DFT results

At the hybrid DFT (HSE06) level, CuSe6Br2 (P-1, triclinic) shows a calculated energy gap of 1.22 eV.
According to hybrid DFT (HSE06), Ni2AgS4 (P2/m) (-1.6% biaxial strain in the (001) plane) has a calculated energy gap of 0.00 eV.
According to AM05, MnLuLi2Se4 (P2/m, monoclinic) has a calculated energy gap of 0.00 eV.
At the r2SCAN+rVV10 level, Bi2SeS2 (R-3m, rhombohedral) shows a calculated energy gap of 1.06 eV.
At the hybrid DFT (HSE06) level, CrBiSr2O6 (C2/m, monoclinic) shows a calculated energy gap of 1.94 eV.
According to hybrid DFT (HSE06), CrSrF5 (P21/c, monoclinic) has a calculated energy gap of 5.14 eV.
At the DFT (PBEsol) level, PtMn3Fe2 (P-3m1, trigonal) shows a calculated energy gap of 0.00 eV.
According to r2SCAN+rVV10, SiC3H9Cl (P21/m, monoclinic) has a calculated energy gap of 6.38 eV.